First-principles data

formula & symmetry & system & functional & remark & result \\
\hline
Rb$_2$KYbF$_6$ & P2$_1$/c, no. 14 & - & DFT (r2SCAN) & - & average partial charge on rubidium by Bader partitioning 0.91 e; average partial charge on potassium by Bader partitioning 0.89 e; average partial charge on ytterbium by Bader partitioning 2.30 e; average partial charge on fluorine by Bader partitioning -0.83 e \\
TaNi & P4/mmm, no. 123 & lattice fixed to that of TaPt & r2SCAN+SOC & - & density of electronic states g(E) within roughly 0.2 eV on either side of the Fermi level 0.908 states/eV per atom; highest spin moment of any atom 0.278 Bohr magnetons; maximum on-site orbital magnetic moment (absolute value) 0.026 Bohr magnetons \\
HfZr$_2$Rh$_3$ & Immm, no. 71 & - & DFT (r2SCAN) & - & atomic volume 17.9 Å3/atom \\
Al2Si4O10(O2) & P-1 & holes & r2SCAN + spin-orbit coupling & The holes are so heavy that they may hop rather than move in bands, which the calculation assumes & Seebeck coefficient at 900 K and a carrier concentration of 1e+18 cm⁻³ 785 uV/K; Seebeck coefficient at 900 K and a carrier concentration of 1e+19 cm⁻³ 586 uV/K; Seebeck coefficient at 900 K and a carrier concentration of 1e+20 cm⁻³ 387 uV/K; Seebeck coefficient at 900 K and a carrier concentration of 1e+21 cm⁻³ 180 uV/K \\
rhombohedral RbLuS$_2$ (10-14)/trigonal BaMg$_2$Sb$_2$ (10-11) & - & - & r2SCAN+rVV10 & - & ideal work of separation 0.447 J m⁻²; minimum interfacial distance 2.48 angstrom; interface dipole (ID) -0.680 eV \\
LaAu$_4$Zn$_2$Al & R-3m, no. 166 & - & DFT (r2SCAN) & - & average volume of lanthanum atoms by Bader partitioning 21.9 Å3; average volume of gold atoms by Bader partitioning 24.4 Å3; average volume of zinc atoms by Bader partitioning 13.7 Å3; average volume of aluminum atoms by Bader partitioning 6.7 Å3 \\
calcium pyrovanadate & C2/m, no. 12 & - & DFT (LDA) & doubtful & hole effective mass m$_h$* harmonically averaged over directions 3.025 mₑ \\
dipotassium pentaselenide & P2$_1$2$_1$2$_1$, no. 19 & - & r2SCAN+rVV10 shifted to the HSE06 gap & - & n (E ∥ a, λ = 589 nm) 3.11; refractive index n$_b$ at 589 nm 3.33; c-axis refractive index at 589 nm 3.25 \\
TaWInC & P-6m2, no. 187 & - & hybrid DFT (HSE06) & - & bulk modulus B 192 GPa \\
(112) Sr$_3$Bi$_4$ surface & Cmcm, no. 63 & - & DFT (r2SCAN) & - & surface energy 0.40 J m⁻² \\
Mg$_2$SiSe$_4$ & I-42m, no. 121 & - & hybrid DFT (HSE06) & - & computed minimum direct band gap 3.96 eV; computed band gap in the presence of spin-orbit coupling 3.74 eV \\
(001) CaSn$_2$F$_6$ surface & P-1, no. 2 & F-terminated, with Sn beneath & r2SCAN+rVV10 & - & direction-averaged surface stress (tensile positive) 0.1 N/m \\
double perovskite Ca$_2$ScOsO$_6$ & - & at T = 600 K & DFT (r2SCAN) & - & lattice contribution to the thermal conductivity 3.4 W/m·K; lattice thermal conductivity κ$_l$ in the absence of isotopic disorder 3.4 W/m·K; polycrystalline lattice thermal conductivity (100 nm grain size) 2.8 W/m·K; lattice heat diffusivity 1.1 mm²/s; ρc_v 3.24 MJ/(m³ K); heat-capacity-weighted anharmonic phonon linewidth as a percentage of frequency 4.3 \\
La$_4$AsPSe$_2$ & P2/m, no. 10 & - & r2SCAN+rVV10 & - & atomic volume 28.3 Å3/atom \\
GaGeAsS & P3m1, no. 156 & at T = 600 K & r2SCAN+rVV10 & - & lattice thermal conductivity along the a axis 13 W/m·K; κ$_L$,b 13 W/m·K; κ$_L$,c 1.2 W/m·K \\
amorphous Ge–O (33.3 at.% Ge and 66.7 at.% O) & - & Bi$_{Ge}$, averaged over sites & hybrid DFT (HSE06) & this method missed its lab check; a learned potential made the glass; only 2 of 6 sites gave a value & -2 → -1 charge transition level above the valence band top, atoms fixed in the relaxed structure of charge state -2 3.45 eV; vertical transition level (-2 → -1), depth below the conduction band minimum 1.78 eV \\
Ti$_5$C$_4$N & R-3m, no. 166 & - & DFT (r2SCAN) & - & density of states at the Fermi energy 0.20 per eV per atom \\
Sc3Ag2Au & P4/mmm & - & DFT (r2SCAN) & - & average partial charge on scandium by Bader partitioning 1.59 e; average partial charge on silver by Bader partitioning -1.49 e; average partial charge on gold by Bader partitioning -1.79 e \\
AgInTeSe & Cc, no. 9 & self-trapped electron & r2SCAN+rVV10 & no self-trapped carrier was found & E$_{ST}$ 0.00 eV \\
Sc4CuAuC2 & P-6m2 & - & DFT (r2SCAN) & - & total spin magnetic moment with spin-orbit coupling 0.92 μB per formula unit \\
TlInPbBr$_2$I$_2$ & Cm, no. 8 & - & r2SCAN+rVV10 & - & electron effective mass m* 0.49 mₑ \\
C14H16N2O6Zn & P-1 & - & r2SCAN+rVV10 shifted to the HSE06 gap & - & principal refractive index at 589 nm (49° from a) 1.48; n (λ = 589 nm, E at 16° to c) 1.81; principal refractive index at 589 nm (41° from a) 1.88 \\
tellurium(VI) oxide & C2/m, no. 12 & at T = 300 K & r2SCAN+rVV10 & - & cubic anharmonic force as a percentage of the harmonic force at classical thermal displacements 12; 100 × τ$_{4ph}$⁻¹/τ$_{total}$⁻¹ for heat-carrying modes 5; tunnelling contribution as a percentage of thermal conductivity 0.00 \\
SiTeSe & I2$_1$2$_1$2$_1$, no. 24 & - & hybrid DFT (HSE06) & - & computed minimum direct band gap 2.01 eV; computed band gap in the presence of spin-orbit coupling 1.92 eV \\